Computed values

RbGdSe4 in P4/nbm, no. 125; r2SCAN+rVV10; volume of the conventional unit cell (Z = 2) 336.7 Å³; volume per atom 28.06 Å³
Ga8SbP7 in F-43m; r²SCAN; cell volume V 1359 Å³; number of atoms in the cell 64
LiCuO2 in R-3m; r2SCAN+U; unit cell volume (hexagonal axes) 102.5 Å³; number of formula units Z 3; volume per atom 8.540 Å³
AgCuIn2Sn2S8 in Imm2, no. 44; r2SCAN+rVV10; unit cell volume 600.6 Å³; number of atoms in the cell 28
BaPbSn2O6 in Amm2, no. 38; SevenNet-l3i5 (machine-learned potential); unit cell volume (Z = 2) 290.2 Å³
PbMgSSe in P-6m2; PBE+D3(BJ); unit cell volume (8 atoms) 254.2 Å³; volume per atom 31.77 Å³
Ba3CaP2O in P4/mmm, no. 123; MACE-MPA-0 (machine-learned potential); cell volume 242.6 Å³; number of formula units Z 1; volume per atom 34.66 Å³
Ti2TaNbC4 in I-4m2; r²SCAN; unit cell volume (16 atoms) 170.9 Å³
Ba2LaNbO6 in I4/m, no. 87; PBEsol; unit cell volume 316.0 Å³; number of atoms in the cell 20; volume per atom 15.80 Å³
SiSn in R3m, no. 160; PBE; unit cell volume (hexagonal axes) 668.8 Å³; number of formula units Z 12
Sc6As2PS3 in C2/m, no. 12; r²SCAN; conventional cell volume (24 atoms) 452.7 Å³
SnGe2SiO8 in P-4, no. 81; PBEsol; conventional cell volume 202.9 Å³; number of formula units Z 1
Mg2SiO4 in Cmc21; BLYP; cell volume 260.7 Å³; number of atoms in the cell 28
NaO in P-62m, no. 189; PBE; unit-cell volume 153.8 Å³; number of atoms in the cell 12; volume per atom 12.82 Å³
FeHfNS2 in P3m1; r2SCAN+rVV10; unit cell volume 86.85 Å³; number of formula units Z 1; volume per atom 17.37 Å³
LiVO2 in P4/mmm; LAK (remark: not the ground state; doubtful); volume of the conventional unit cell 35.20 Å³; number of formula units Z 1; volume per atom 8.801 Å³